HSE gives TlCrF6 (space group R-3) a net moment of 0.38 μB per atom.
mTASK gives CdHgVO4 (space group Cm) a net moment of 0.14 μB per atom.
r²SCAN+rVV10 gives Sr2CoPt3Si4 (space group P-4m2) a net moment of 0.11 μB per atom.
r²SCAN predicts that Nb11Co4Ir9 (space group Cmmm) has a net moment of 0.00 μB per atom.
r²SCAN+rVV10 gives K2InNpBr8 (space group P2/m) a net moment of 0.33 μB per atom.
HSE predicts that Ru2Ni4CoCu (space group C222) (same cell size and shape as Ru2Ir4CoCu) has a net moment of 1.24 μB per atom.
r²SCAN+U predicts that CoMnV4O12 (space group C2/m) (remark: the magnetic order is undecided) has a net moment of 0.11 μB per atom.
r²SCAN predicts that Fe10GaB3 (space group Fm-3m) has a net moment of 1.68 μB per atom.
HSE06+D3 gives AgBi7O8Cl8 (space group P4mm) a net moment of 0.00 μB per atom.
r²SCAN predicts that PbY2IrO8 (space group Cmmm) has a net moment of 0.08 μB per atom.
GGA-PBEsol gives MnPd2In (space group Fm-3m) a net moment of 1.04 μB per atom.
r²SCAN predicts that Co3Sn4 (space group R-3m) (same cell size and shape as Rh3Sn4) has a net moment of 0.25 μB per atom.